Calculated properties

Compound & Space group & Theory & Result \\
\hline
Fe2Ni2Ir & Cmcm & r²SCAN & cell volume V 240.8 Å³; number of atoms in the cell 20 \\
Hf2Ni3Be14 & R-3m & r²SCAN & unit cell volume (hexagonal axes) 555.8 Å³; number of formula units Z 3 \\
zirconium(IV) sulfide & P63/mmc & LDA & cell volume V (6 atoms) 124.2 Å³; volume per atom 20.71 Å³ \\
krypton & Im-3m & PET-OMat-S+D3(BJ) (machine-learned potential) & unit-cell volume 104.4 Å³; number of atoms in the cell 2 \\
MgIn2 & I4/mmm & PBEsol & conventional cell volume (6 atoms) 141.0 Å³ \\
ordered ZrTeSe0.5S0.5 & P3m1 & PBE+D3(BJ) & unit cell volume (6 atoms) 155.1 Å³; volume per atom 25.86 Å³ \\
Sc3CSn & Pm-3m & PET-OMAD-S (machine-learned potential) & cell volume V (Z = 1) 89.87 Å³ \\
Hg10GeTcSe4S8 & P1 & r2SCAN+rVV10 & unit cell volume 617.8 Å³; number of atoms in the cell 24 \\
rubidium tungstate & C2/m & r2SCAN+rVV10 & volume of the unit cell 553.3 Å³; number of atoms in the cell 28 \\
La2In2TeSe3 & Pm & vdW-DF2 & unit cell volume (8 atoms) 254.6 Å³ \\
Ru2NiAl3 & P4/mmm & mBEEF & conventional cell volume (6 atoms) 75.95 Å³; volume per atom 12.66 Å³ \\
Mg8PdIn2 & Immm & r²SCAN & volume of the conventional unit cell (Z = 2) 470.4 Å³; volume per atom 21.38 Å³ \\
GaSb5Te9 & P3m1 & r2SCAN+D3(BJ) & cell volume V (15 atoms) 475.7 Å³; volume per atom 31.71 Å³ \\
Nb2Mo5 & C2/m & HSE06 & cell volume V (14 atoms) 223.9 Å³ \\
Fe3Cl8 & C2 & r²SCAN & cell volume (22 atoms) 537.5 Å³ \\
Hg5MgS4Te2 & P3m1 & r²SCAN & cell volume V (Z = 1) 341.2 Å³ \\